{"compound": "YInSe₂", "space_group": "R3̄m", "method": "r2SCAN+rVV10", "B0 [GPa]": 43}